Q: What does hybrid DFT (HSE06) give for rhombohedral radium barium selenide RaBaSe2 in R-3m?
A: The unit cell volume (hexagonal axes, 12 atoms) is 457.6 Å³.

Q: What does DFT (LDA) give for CuSnO2 in P4mm?
A: The cell volume V is 58.44 Å³, the number of atoms in the cell is 4 and the volume per atom is 14.61 Å³.

Q: What does r²SCAN+rVV10 give for tetragonal lead cadmium tin sulfide PbCd2Sn2S5 in I4/mmm?
A: The unit-cell volume (20 atoms) is 460.5 Å³ and the volume per atom is 23.02 Å³.

Q: What does DFT (r2SCAN) give for orthorhombic Rb2Ag2Cu2TiWS8 in Pma2?
A: The volume of the unit cell (32 atoms) is 825.3 Å³.

Task: estimate the optPBE-vdW result for tetragonal calcium cadmium germanide CaCdGe in P4/nmm.
Answer: unit cell volume 146.2 Å³ and number of atoms in the cell 6

Q: What does MACE-MPA-0 (machine-learned potential) give for tetragonal yttrium tantalum oxide YTaO4 in I-4m2?
A: The unit cell volume (Z = 2) is 182.0 Å³.

Q: What does DFT (r2SCAN) give for GdHO in F-43m?
A: The unit-cell volume is 154.6 Å³ and the number of atoms in the cell is 12.

Q: What does LAK give for tetragonal YRhNiB2C in I-4m2?
A: The volume of the conventional unit cell (12 atoms) is 141.3 Å³.

Q: What does r²SCAN+rVV10 give for orthorhombic titanium vanadium silicide Ti3VSi4 in Pmmm?
A: The unit-cell volume (8 atoms) is 111.5 Å³.

Task: estimate the DFT (r2SCAN) result for cubic Zn3GeO in Pm-3m.
Answer: volume of the unit cell 71.91 Å³ and number of atoms in the cell 5

Task: estimate the MACE-MPA-0 (machine-learned potential) result for rhombohedral cesium indium sulfide CsInS2 in R-3m.
Answer: cell volume (hexagonal axes, Z = 3) 332.6 Å³ and volume per atom 27.72 Å³

Q: What does DFT (r2SCAN) give for orthorhombic lanthanum titanium nitride LaTi2N2 in Immm?
A: The conventional cell volume (Z = 2) is 153.0 Å³.

Q: What does DFT (r2SCAN) give for cubic La-Nb-Co compound LaNbCo4 in F-43m?
A: The unit cell volume is 333.8 Å³, the number of formula units Z is 4 and the volume per atom is 13.91 Å³.

Task: estimate the DFT (r2SCAN) result for SrNbSbO6 in Cm.
Answer: unit cell volume 266.9 Å³, number of atoms in the cell 18 and volume per atom 14.83 Å³

Task: estimate the DFT (r2SCAN) result for tetragonal copper chromium zirconium sulfide CuCrZrS4 in P4_122.
Answer: unit cell volume 526.4 Å³ and number of atoms in the cell 28

Task: estimate the DFT-PBEsol result for cubic Nb-V-Ta compound NbVTa2 in Fm-3m.
Answer: unit cell volume (Z = 4) 263.9 Å³